DFT results

ZrSn2Se4 [No. 55], hole transport | r2SCAN with spin–orbit coupling (remark: The undoped crystal's own electrons and holes change the coefficient by 10 μV/K or more up to 10¹⁸ per cm³ at 600 K and up to 10¹⁹ at 900 K, and the second set's often at heavier doping and lower temperature too. Those values hang on the gap, and on giving electrons and holes the same relaxation time. r2SCAN usually makes a gap too narrow. HSE06 gives these bands a gap of 0.99 eV) | Seebeck coefficient at 600 K (doping 1e+18 per cm³): 541 μV/K | Seebeck coefficient at 600 K (doping 1e+19 per cm³): 386 μV/K | Seebeck coefficient at 600 K (doping 1e+20 per cm³): 203 μV/K | Seebeck coefficient at 600 K (doping 1e+21 per cm³): 70 μV/K
Ca6HfS8 [No. 225], -1.5% uniaxial strain along [111] | PBEsol | hole mass (harmonic mean over directions): 0.599 m_e | energy relative to the unstrained cell: 1.330 meV/atom | uniaxial stress, positive in tension: -1.135 GPa
GaSb, complex formed by a substitutional Zn impurity at the Ga site and a H interstitial | HSE06 | net spin moment (charge 0): 0 μB
A15 Nb3Bi | PBEsol with spin–orbit coupling | electron phonon coupling lambda: 0.40 | three lowest branches share of lambda: 12 % | superconducting temperature: 0.34 K | superconducting temperature anisotropic: 0.30 K | superconducting temperature by McMillan's formula: 0.40 K | superconducting temperature by Allen and Dynes formula: 0.40 K; vs observed: superconducting temperature 4.5 K (A15 (Cr3Si type))
WO3 [P4/nmm], (101) surface, ending in half a plane of O over O | r2SCAN | outer atoms move out from slab middle (O): 0.27 Å
LaHSiO3 [No. 190] | r2SCAN | bulk modulus: 106 GPa
crystalline Ti3ZrN4 in contact with a-HfO2, with 2 O/nm² at the interface | r2SCAN (remark: a learned potential made the glass; this method failed its lab check) | effective work function: 4.182 eV
Mn2Co4AlGe [P4/mmm], 1 + 1 superlattice | PBEsol+DMFT | largest lasting moment of a d shell in the paramagnet: 3.323 μB | largest instantaneous moment of a d shell: 3.522 μB
Zn3BeS4 [R3m] | r2SCAN+rVV10, at 300 K with vibrations | volume at 300 K with vibrations by r2SCAN: 18.27 Å³ per atom
SrMo3(BO3)4 [P1] | r2SCAN+U shifted to the HSE06 gap | calculated onset above band gap: 0.13 eV | onset of direct absorption at 10 per μm: 4.48 eV | direct absorption at 589 nm: 0.67 per μm | efficiency of an ideal solar cell 0.5 μm thick by direct absorption: 15.0 %
CdZn5S4Se2 [No. 156] | r2SCAN+D3(BJ) | mean electronic relative permittivity: 5.765 | long-wavelength refractive index (mean over directions): 2.401
Cs3Pa2Se5F2 [No. 139] | r2SCAN+rVV10 | states at the Fermi level: 0.93 per eV per atom
Na5Nd4Si4O16F [No. 82], H interstitial, in the growth that favours it most | r2SCAN with HSE06 band edges | formation energy with Fermi level at valence band top (charge +1): -1.82 eV | formation energy with Fermi level at valence band top (charge 0): 3.10 eV | formation energy with Fermi level at valence band top (charge -1): 6.51 eV
C6H7N2NaO6 [No. 2] | r2SCAN+rVV10 shifted to the HSE06 gap | refractive index at long wavelengths: 1.65 | electronic permittivity: 2.73 | refractive index at 589 nm: 1.68 | birefringence at long wavelengths: 0.266 | birefringence at 589 nm: 0.294 | Abbe number: 30
columbite-type NiNb2O6, at 300 K | r2SCAN+U | lattice thermal conductivity (a): 5.6 W/(m K) | lattice thermal conductivity (b): 5.8 W/(m K) | lattice thermal conductivity (c): 8.5 W/(m K)
Pm-3m TbZn(110) on Fd-3m La2Hf2O7(110) | r2SCAN+rVV10 | shortest distance across: 2.13 Å | interface dipole: 1.30 eV
Ta3WCo2 [Fmm2], -1.5% biaxial strain in the (001) plane | HSE06 | volume: 15 Å³/atom
Mo2GaC MAX phase | r2SCAN | electrons per atom (filled shells, C 2p): 3.1 | band centre from the Fermi level (filled shells, C 2p): -5.77 eV
Mo2O [No. 141] | r2SCAN | spin polarisation of the current, negative for the minority spin: 0.00 % | lowest plasma frequency of any direction: 3.87 eV | highest plasma frequency of any direction: 5.24 eV | resistivity times mean free path: 9.8 10⁻¹⁶ Ω m² | resistivity times mean free path, along the best axis: 8.6 10⁻¹⁶ Ω m² | resistivity times mean free path, along the worst axis: 13.7 10⁻¹⁶ Ω m²
Tl2SrMgF6 [No. 12] | r2SCAN | hole mass (along b): 1.2 m_e | hole mass (at 15° from c): 2.0 m_e | hole mass (at 15° from the normal to the bc plane): 3.4 m_e
GaSb/Hg0.1875Cd0.8125S0.75Te0.25 on a (110) GaSb substrate | HSE06 with spin–orbit coupling (remark: this method failed a lab check: barrier for electrons) | electron barrier from the first layer into the second: -0.776 eV
VSb2 [No. 12], 121Sb Mössbauer resonance | r2SCAN | mean isomer shift against InSb: -0.37 mm/s
Cu2NiO3 [No. 59] | r2SCAN+U | rms displacement along one axis at 298 K (Cu): 0.077 Å | rms displacement along one axis at 298 K (Ni): 0.070 Å | rms displacement along one axis at 298 K (O): 0.079 Å
Pb2GaAlS5 [No. 36] | r2SCAN | electrons per atom (filled shells, Pb 6s): 1.9 | band centre from the valence band top (filled shells, Pb 6s): -7.14 eV | electrons per atom (filled shells, Pb 6p): 1.5 | electrons per atom (filled shells, Ga 4s): 1.0 | band centre from the valence band top (filled shells, Ga 4s): -7.96 eV | electrons per atom (filled shells, Ga 4p): 1.7